DFT results

ordered TiGe0.25Si0.75 (P2_1/m); DFT-r2SCAN; volume of the unit cell (16 atoms) 240.5 Å³; volume per atom 15.03 Å³
Sr2CdBi2 (Cmc2_1); DFT-HSE06; cell volume (20 atoms) 715.2 Å³
Sc2PtGa (P4/mmm); DFT-PBEsol; conventional cell volume 70.94 Å³; number of formula units Z 1
Ag2HgSiSe4 (I-4); DFT-HSE06; unit-cell volume 417.1 Å³; number of formula units Z 2; volume per atom 26.07 Å³
Fe2IrAl3 (P4/mmm); PET-OMat-S (machine-learned potential); unit cell volume (Z = 1) 74.93 Å³; volume per atom 12.49 Å³
YbH2 (Pnma); DFT-r2SCAN; cell volume V 131.5 Å³; number of atoms in the cell 12
NbRu2Cu (P4/mmm); DFT-HSE06; unit cell volume (4 atoms) 55.38 Å³
Cs2NaLi5S4 (Cm); DFT-r2SCAN; unit cell volume 560.6 Å³; number of formula units Z 2
Pb2SnSSe2 (P-3m1); PET-MAD-S 1.6 (machine-learned potential); conventional cell volume 167.7 Å³; number of formula units Z 1
CsAgCrTe2 (Cccm); r2SCAN+rVV10; volume of the unit cell (Z = 4) 627.0 Å³
TlGaTe2 (I4/mcm); DFT-r2SCAN; volume of the unit cell (16 atoms) 508.2 Å³; volume per atom 31.76 Å³
Hf3Zr3CoIn2 (P-62m); DFT-r2SCAN; unit cell volume (Z = 1) 189.5 Å³
MnIr5 (P2/m); DFT-r2SCAN; conventional cell volume (6 atoms) 84.36 Å³
SiGeO4 (F-43m); DFT-PBEsol; unit cell volume 453.6 Å³; number of formula units Z 4
Ga3AlSbAs3 (Pmm2); DFT-HSE06; conventional cell volume 194.7 Å³; number of atoms in the cell 8
Sr2ScVO6 (C2/m); DFT-r2SCAN; cell volume (Z = 2) 243.8 Å³; volume per atom 12.19 Å³
W9FeAl (P4/nmm); DFT-r2SCAN; volume of the unit cell (Z = 2) 338.6 Å³
ScInN2 (Pmmn); PET-MAD-S 1.6 (machine-learned potential); cell volume V 95.43 Å³; number of formula units Z 2
Bi3Te2Se (P3m1); GFN1-xTB (tight binding); cell volume (12 atoms) 354.3 Å³
ordered In0.8Ga0.2As (Imm2); PBEsol+D3(BJ); volume of the unit cell 535.4 Å³; number of atoms in the cell 20
Ni5Co2SiGe3 (P3m1); DFT-PBEsol; cell volume 129.7 Å³; number of formula units Z 1
MgGeAs (Cmcm); DFT-r2SCAN; volume of the conventional unit cell 272.6 Å³; number of atoms in the cell 12
Ba2SrCaAu (P4/mmm); PET-OMat-S (machine-learned potential); cell volume 249.7 Å³; number of atoms in the cell 5; volume per atom 49.94 Å³
Pt2GeSi (Pmn2_1); RPBE; volume of the unit cell 131.1 Å³; number of formula units Z 2
Ag3C (P6_322); DFT (LDA); unit cell volume (Z = 2) 115.0 Å³
Pt2Al3 (P-3m1); rVV10; unit cell volume (Z = 1) 82.99 Å³
ZnBeO2 (Pna21); DFT-r2SCAN; unit cell volume 144.0 Å³; number of atoms in the cell 16
Ba2Ag2AsP (P-6m2); DFT-r2SCAN; volume of the conventional unit cell (6 atoms) 162.1 Å³
L21 GdAg2In; DFT-PBE; unit cell volume 352.5 Å³; number of formula units Z 4
C4H10F4GeS2 (P2_1/c); r2SCAN+D3(BJ); volume of the conventional unit cell (84 atoms) 831.6 Å³; volume per atom 9.900 Å³
ScNbOSe3 (P-1); r2SCAN+rVV10; conventional cell volume 491.3 Å³; number of atoms in the cell 24
YAuSi (Pmmm); DFT-r2SCAN; unit cell volume (6 atoms) 123.5 Å³